DFT results

| formula | space group | functional | result |
|---|---|---|---|
| CaLaLuZn | No. 139 | DFT-HSE06 | volume of the conventional unit cell 511.3 Å³; number of formula units Z 4; volume per atom 31.96 Å³ |
| PdCoO$_{2}$ delafossite | - | DFT (LDA) | volume of the conventional unit cell (hexagonal axes) 117.6 Å³; number of atoms in the cell 12 |